Calculated properties

r2SCAN + spin-orbit coupling predicts that Si3C (space group P-4m2) (remark: The undoped crystal's own electrons and holes change the coefficient by 10 μV/K or more up to 10²⁰ per cm³ at 300 K, up to 10²¹ at 600 K and up to 10²¹ at 900 K, and the second set's often at heavier doping and lower temperature too. Those values hang on the overlap, and on giving electrons and holes the same relaxation time. r2SCAN can close a real gap. HSE06 gives these bands no gap) has an undoped Seebeck coefficient at 300 K of 12 μV/K, an undoped Seebeck coefficient at 600 K of 34 μV/K and an undoped Seebeck coefficient at 900 K of 50 μV/K. r2SCAN + spin-orbit coupling predicts that BaAg2ZrS4 (space group I222) has an undoped Seebeck coefficient at 600 K of 335 μV/K and an undoped Seebeck coefficient at 900 K of 302 μV/K. HSE06 + spin-orbit coupling gives Bi2SeS2 (space group R-3m) an intrinsic Seebeck coefficient along the a axis at 300 K of -684 μV/K, an intrinsic Seebeck coefficient along the a axis at 600 K of -335 μV/K, an intrinsic Seebeck coefficient along the a axis at 900 K of -230 μV/K, an intrinsic c-axis thermopower at 600 K of 424 μV/K and an intrinsic c-axis thermopower at 900 K of 441 μV/K. HSE06 + spin-orbit coupling gives CaAs (space group P-62m) an undoped Seebeck coefficient at 300 K of -314 μV/K, an undoped Seebeck coefficient at 600 K of -229 μV/K and an undoped Seebeck coefficient at 900 K of -200 μV/K. HSE06 + spin-orbit coupling predicts that Sc2Te3 (space group P21/m) has a S (undoped, highest-σ direction, 900 K) of -32 μV/K, a zero-doping Seebeck coefficient at 600 K in the second most conductive principal direction of 26 μV/K and a zero-doping Seebeck coefficient at 900 K in the second most conductive principal direction of 26 μV/K. HSE06 + spin-orbit coupling gives CuGa2AsTe2 (space group I-4m2) an undoped Seebeck coefficient at 600 K of -419 μV/K and an undoped Seebeck coefficient at 900 K of -292 μV/K. r2SCAN + spin-orbit coupling gives Zn2Sn2Sb3As (space group C2) (remark: The undoped crystal's own electrons and holes change the coefficient by 10 μV/K or more up to 10¹⁸ per cm³ at 300 K, up to 10¹⁹ at 600 K and up to 10²⁰ at 900 K, and the second set's often at heavier doping and lower temperature too. Those values, of which some even have their sign reversed, hang on the gap, and on giving electrons and holes the same relaxation time. r2SCAN usually makes a gap too narrow. HSE06 gives these bands a gap of 0.35 eV) a S (undoped, highest-σ direction, 600 K) of -66 μV/K, a S (undoped, highest-σ direction, 900 K) of -63 μV/K, a zero-doping Seebeck coefficient at 600 K in the second most conductive principal direction of -99 μV/K and a zero-doping Seebeck coefficient at 900 K in the second most conductive principal direction of -83 μV/K. r2SCAN + spin-orbit coupling predicts that Ag2SnTe3 (space group Cmc21) (remark: The undoped crystal's own electrons and holes change the coefficient by 10 μV/K or more up to 10¹⁸ per cm³ at 300 K, up to 10¹⁹ at 600 K and up to 10²⁰ at 900 K, and the second set's often at heavier doping and lower temperature too. Those values, of which some even have their sign reversed, hang on the gap, and on giving electrons and holes the same relaxation time. r2SCAN usually makes a gap too narrow. HSE06 gives these bands a gap of 0.38 eV) has an intrinsic Seebeck coefficient along the a axis at 300 K of -179 μV/K, an intrinsic Seebeck coefficient along the a axis at 600 K of -168 μV/K, an intrinsic Seebeck coefficient along the a axis at 900 K of -152 μV/K, an intrinsic Seebeck coefficient along the b axis at 300 K of -120 μV/K, an intrinsic Seebeck coefficient along the b axis at 600 K of -74 μV/K and an intrinsic Seebeck coefficient along the b axis at 900 K of -17 μV/K. r2SCAN + spin-orbit coupling gives Rb2Ba3Cu2Sb2S10 (space group C2/m) (remark: The undoped crystal's own electrons and holes change the coefficient by 10 μV/K or more up to 10¹⁸ per cm³ at 900 K, and the second set's often at heavier doping and lower temperature too. Those values hang on the gap, and on giving electrons and holes the same relaxation time. r2SCAN usually makes a gap too narrow) a S (undoped, highest-σ direction, 900 K) of -225 μV/K, a zero-doping Seebeck coefficient at 900 K in the second most conductive principal direction of -710 μV/K and a Seebeck coefficient S of the undoped material at 900 K along the principal axis of lowest conductivity of -246 μV/K. HSE06 + spin-orbit coupling predicts that omeiite (OsAs2) (space group Pnnm) has an intrinsic Seebeck coefficient along the a axis at 600 K of -180 μV/K, an intrinsic Seebeck coefficient along the a axis at 900 K of -149 μV/K, an intrinsic Seebeck coefficient along the b axis at 600 K of -164 μV/K, an intrinsic Seebeck coefficient along the b axis at 900 K of -160 μV/K, an intrinsic c-axis thermopower at 600 K of -404 μV/K and an intrinsic c-axis thermopower at 900 K of -355 μV/K. r2SCAN + spin-orbit coupling gives La2PtO4 (space group Cmce) (remark: The undoped crystal's own electrons and holes change the coefficient by 10 μV/K or more up to 10¹⁸ per cm³ at 600 K and up to 10²⁰ at 900 K, and the second set's often at heavier doping and lower temperature too. Those values, of which some even have their sign reversed, hang on the gap, and on giving electrons and holes the same relaxation time. r2SCAN usually makes a gap too narrow. HSE06 gives these bands a gap of 1.76 eV) an intrinsic Seebeck coefficient along the a axis at 600 K of 724 μV/K, an intrinsic Seebeck coefficient along the a axis at 900 K of 536 μV/K, an intrinsic Seebeck coefficient along the b axis at 600 K of -164 μV/K, an intrinsic Seebeck coefficient along the b axis at 900 K of -134 μV/K, an intrinsic c-axis thermopower at 600 K of -160 μV/K and an intrinsic c-axis thermopower at 900 K of -130 μV/K. r2SCAN + spin-orbit coupling predicts that Y2Cl3 (space group C2/m) (remark: The undoped crystal's own electrons and holes change the coefficient by 10 μV/K or more up to 10¹⁸ per cm³ at 600 K and up to 10²⁰ at 900 K, and the second set's often at heavier doping and lower temperature too. Those values, of which some even have their sign reversed, hang on the gap, and on giving electrons and holes the same relaxation time. r2SCAN usually makes a gap too narrow. HSE06 gives these bands a gap of 1.22 eV) has a S (undoped, highest-σ direction, 600 K) of -559 μV/K, a S (undoped, highest-σ direction, 900 K) of -454 μV/K, a zero-doping Seebeck coefficient at 600 K in the second most conductive principal direction of -351 μV/K, a zero-doping Seebeck coefficient at 900 K in the second most conductive principal direction of -247 μV/K, a Seebeck coefficient S of the undoped material at 600 K along the principal axis of lowest conductivity of 24 μV/K and a Seebeck coefficient S of the undoped material at 900 K along the principal axis of lowest conductivity of 22 μV/K. r2SCAN + spin-orbit coupling gives Ag6SiO4(SeO4) (space group I41/amd) (remark: The undoped crystal's own electrons and holes change the coefficient by 10 μV/K or more up to 10²⁰ per cm³ at 300 K, up to 10²⁰ at 600 K and up to 10²¹ at 900 K, and the second set's often at heavier doping and lower temperature too. Those values, of which some even have their sign reversed, hang on the gap, and on giving electrons and holes the same relaxation time. r2SCAN can close a real gap. HSE06 gives these bands a gap of 0.81 eV) an intrinsic Seebeck coefficient along the a axis at 300 K of -33 μV/K, an intrinsic Seebeck coefficient along the a axis at 600 K of -45 μV/K, an intrinsic Seebeck coefficient along the a axis at 900 K of -68 μV/K, an intrinsic c-axis thermopower at 300 K of -78 μV/K, an intrinsic c-axis thermopower at 600 K of -82 μV/K and an intrinsic c-axis thermopower at 900 K of -101 μV/K. HSE06 predicts that TlErSe2 (space group R-3m) has an undoped Seebeck coefficient at 900 K of 379 μV/K. HSE06 + spin-orbit coupling gives MgHgSe2 (space group Cm) an undoped Seebeck coefficient at 900 K of -595 μV/K. r2SCAN + spin-orbit coupling predicts that Ag3AsO4 (space group C2/c) (remark: The undoped crystal's own electrons and holes change the coefficient by 10 μV/K or more up to 10¹⁹ per cm³ at 600 K and up to 10²⁰ at 900 K, and the second set's often at heavier doping and lower temperature too. Those values, of which some even have their sign reversed, hang on the gap, and on giving electrons and holes the same relaxation time. r2SCAN usually makes a gap too narrow. HSE06 gives these bands a gap of 1.28 eV) has an undoped Seebeck coefficient at 300 K of -376 μV/K, an undoped Seebeck coefficient at 600 K of -239 μV/K and an undoped Seebeck coefficient at 900 K of -200 μV/K. r2SCAN + spin-orbit coupling gives CuCoSnS4 (space group Imma) (remark: The undoped crystal's own electrons and holes change the coefficient by 10 μV/K or more up to 10¹⁹ per cm³ at 600 K and up to 10²⁰ at 900 K, and the second set's often at heavier doping and lower temperature too. Those values, of which some even have their sign reversed, hang on the gap, and on giving electrons and holes the same relaxation time. r2SCAN usually makes a gap too narrow) an intrinsic Seebeck coefficient along the a axis at 300 K of -425 μV/K, an intrinsic Seebeck coefficient along the a axis at 600 K of -254 μV/K, an intrinsic Seebeck coefficient along the a axis at 900 K of -193 μV/K, an intrinsic Seebeck coefficient along the b axis at 300 K of -490 μV/K, an intrinsic Seebeck coefficient along the b axis at 600 K of -278 μV/K and an intrinsic Seebeck coefficient along the b axis at 900 K of -215 μV/K. r2SCAN + spin-orbit coupling gives OsSbSe (space group P21/c) (remark: The undoped crystal's own electrons and holes change the coefficient by 10 μV/K or more up to 10¹⁸ per cm³ at 900 K, and the second set's often at heavier doping and lower temperature too. Those values hang on the gap, and on giving electrons and holes the same relaxation time. r2SCAN usually makes a gap too narrow. HSE06 gives these bands a gap of 1.63 eV) an undoped Seebeck coefficient at 600 K of 152 μV/K and an undoped Seebeck coefficient at 900 K of 67 μV/K. r2SCAN + spin-orbit coupling predicts that AgCu3In4Te8 (space group P1) (remark: The undoped crystal's own electrons and holes change the coefficient by 10 μV/K or more up to 10¹⁸ per cm³ at 600 K and up to 10¹⁹ at 900 K, and the second set's often at heavier doping and lower temperature too. Those values, of which some even have their sign reversed, hang on the gap, and on giving electrons and holes the same relaxation time. r2SCAN usually makes a gap too narrow. HSE06 gives these bands a gap of 0.75 eV) has a S (undoped, highest-σ direction, 300 K) of -402 μV/K, a S (undoped, highest-σ direction, 600 K) of -197 μV/K, a S (undoped, highest-σ direction, 900 K) of -148 μV/K, a zero-doping Seebeck coefficient at 300 K in the second most conductive principal direction of -402 μV/K, a zero-doping Seebeck coefficient at 600 K in the second most conductive principal direction of -197 μV/K and a zero-doping Seebeck coefficient at 900 K in the second most conductive principal direction of -146 μV/K. r2SCAN + spin-orbit coupling gives Cu2P7 (space group C2/m) (remark: The undoped crystal's own electrons and holes change the coefficient by 10 μV/K or more up to 10¹⁸ per cm³ at 900 K, and the second set's often at heavier doping and lower temperature too. Those values hang on the gap, and on giving electrons and holes the same relaxation time. r2SCAN usually makes a gap too narrow) an undoped Seebeck coefficient at 600 K of 96 μV/K. r2SCAN + spin-orbit coupling gives Ca3SnH2 (space group Cmcm) (remark: The undoped crystal's own electrons and holes change the coefficient by 10 μV/K or more up to 10¹⁹ per cm³ at 600 K and up to 10²⁰ at 900 K, and the second set's often at heavier doping and lower temperature too. Those values, of which some even have their sign reversed, hang on the gap, and on giving electrons and holes the same relaxation time. r2SCAN usually makes a gap too narrow. HSE06 gives these bands a gap of 0.51 eV) an undoped Seebeck coefficient at 300 K of -173 μV/K, an undoped Seebeck coefficient at 600 K of -167 μV/K and an undoped Seebeck coefficient at 900 K of -164 μV/K. r2SCAN + spin-orbit coupling predicts that CsCu3O2 (space group P-3m1) has an undoped Seebeck coefficient at 900 K of -128 μV/K. r2SCAN + spin-orbit coupling predicts that Ag2ZnSnTe2S2 (space group Fmm2) (remark: The undoped crystal's own electrons and holes change the coefficient by 10 μV/K or more up to 10²⁰ per cm³ at 300 K, up to 10²⁰ at 600 K and up to 10²⁰ at 900 K, and the second set's often at heavier doping and lower temperature too. Those values hang on the overlap, and on giving electrons and holes the same relaxation time. r2SCAN can close a real gap. HSE06 gives these bands a gap of 0.24 eV) has an intrinsic c-axis thermopower at 300 K of -84 μV/K, an intrinsic c-axis thermopower at 600 K of -116 μV/K and an intrinsic c-axis thermopower at 900 K of -113 μV/K. HSE06 + spin-orbit coupling gives AgBi2CuO2Se2 (space group P-4m2) an intrinsic Seebeck coefficient along the a axis at 600 K of -331 μV/K, an intrinsic Seebeck coefficient along the a axis at 900 K of -260 μV/K, an intrinsic c-axis thermopower at 600 K of -244 μV/K and an intrinsic c-axis thermopower at 900 K of -145 μV/K.